When La₂Cu₄AuGe₃ (P4̄m2, No. 115) is calculated with DFT (r2SCAN), the free-carrier plasma energy without interband screening is 4.24 eV, the minimum principal-axis bare plasma energy ħω_p,min is 3.26 eV, the lowest plasmon excitation energy is 13.36 eV, the plasmonic figure of merit −ε′/ε″ at 633 nm is 0.17, the solar-weighted absorptance of an optically thick sample is 42 % and the luminous transmittance of a 10 nm thick film is 30 %.
When LaRhP (P2₁3, No. 198) is calculated with DFT (r2SCAN), the B0 is 117 GPa.
When PuCu₆Al₆ (Immm, No. 71) is calculated with DFT (r2SCAN), the Pu 6d PDOS at EF (states/eV/Pu atom) is 0.45, the Pu 5f PDOS at EF (states/eV/Pu atom) is 1.57, the Cu 3d PDOS at EF (states/eV/Cu atom) is 0.084 and the Al 3p PDOS at EF (states/eV/Al atom) is 0.24.
When a nitrogen-for-arsenic substitution in Sr₃As₄ (Fdd2, No. 43) (16b lattice site, (x, y, z) = (0.09, 0.33, 0.48), growth limit where this defect forms most easily) is calculated with r²SCAN+rVV10 with HSE06 band edges, the energy of defect formation with the Fermi level at the gap centre is 2.41 eV.
When Th₂CoB₁₀ (Pbam, No. 55) is calculated with DFT (r2SCAN), the Bader partial charge averaged over Th sites is 2.05 e, the Bader partial charge averaged over Co sites is -0.03 e and the Bader partial charge averaged over B sites is -0.41 e.
When MnFeGa (I4mm, No. 107) is calculated with DFT (r2SCAN), the total magnetic moment per atom is 2.00 μB per atom.
When SrCd2MnF8 (I-4) is calculated with r²SCAN+U, the effective mass of electrons in the (001) plane is 0.50 m₀ and the electron mass parallel to the c-axis is 0.48 m₀.
We ran r²SCAN+D3(BJ) on Sb₂S₂Se (R3̄m, No. 166) and found that its average volume per atom is 25.2 Å^3/atom.
When AuBe5-type ZrCu₅ is calculated with r²SCAN with the coupling to phonons, the r2SCAN electronic specific heat coefficient γ, including any spin-orbit correction is 12.37 mJ/(mol K²).
We ran DFT-PBEsol on Mn5CoNi (R3m) (+2% biaxial strain in the (0001) plane) and found that its electronic density of states near the Fermi level (within about 0.2 eV) is 1.484 states/eV per atom, its E_strain is 15.12 meV per atom and its avg. in-plane stress (+ = tension) is 11.29 GPa.
We ran DFT (r2SCAN) on a Li₂Pd(0001) slab (P6/mmm, No. 191) (outermost layer a half layer of Li, subsurface Pd) and found that its surface energy per unit area is 0.98 J/m².
We ran DFT (r2SCAN) on VPbO₂ (R3̄m, No. 166) (-2% [112̄0] uniaxial strain) (remark: doubtful: the cells may be in different spin or electronic states, so their differences needn't come from the stated change; without LO-TO splitting) and found that its maximum zone-center phonon frequency (no LO-TO splitting) is 524 cm-1.